Computed values

1. monoclinic Y2O3: r2SCAN unit cell volume (30 atoms) 412.5 Å³
2. Cu2CdSiS2Te2 (space group C2, #5): HISS volume of the unit cell 372.7 Å³, number of atoms in the cell 16
3. TaO2F (space group P4/mmm, #123): PET-OMAD-S (machine-learned potential) cell volume V (4 atoms) 60.59 Å³
4. Fe2Al (space group P-3m1, #164): r2SCAN unit cell volume 36.93 Å³, number of atoms in the cell 3, volume per atom 12.31 Å³
5. Mg2AgTl (space group Cmcm, #63): r2SCAN unit cell volume 345.9 Å³, number of formula units Z 4
6. Cs2NpBr6 (space group Fm-3m, #225): PBEsol unit cell volume (Z = 4) 1317 Å³
7. Ba3Sn2SbO9 (space group P-3m1): r2SCAN unit cell volume 217.7 Å³, number of atoms in the cell 15
8. Zn2(NH2)Cl3 (space group C2, #5): r2SCAN unit cell volume (16 atoms) 282.4 Å³, volume per atom 17.65 Å³
9. Sn4SSe2Te (space group Cmmm, #65): PBEsol unit cell volume 427.5 Å³, number of atoms in the cell 16, volume per atom 26.72 Å³
10. Mo3V (space group Cmcm, #63): PET-OMat-S (machine-learned potential) cell volume 242.7 Å³, number of atoms in the cell 16
11. Li4SnO4 (space group Cmcm, #63): MACE-MPA-0 (machine-learned potential) conventional cell volume (Z = 4) 396.6 Å³
12. rhombohedral BaTiO3: PBEsol conventional cell volume (hexagonal axes) 190.4 Å³, number of atoms in the cell 15, volume per atom 12.69 Å³